Q: What does RPBE give for cubic Laves phase NbCr$_{2}$?
A: The unit cell volume (24 atoms) is 341.3 Å³.

Task: estimate the r²SCAN result for ZrHf2C3 in P-3m1.
Answer: unit cell volume 75.91 Å³ and number of formula units Z 1

Task: estimate the r²SCAN result for ReF5 in I4/m.
Answer: unit cell volume (Z = 2) 167.6 Å³

Q: What does HSE06+D3 give for CuTe$_{2}$I in P1?
A: The unit cell volume is 349.7 Å³, the number of formula units Z is 3 and the volume per atom is 29.14 Å³.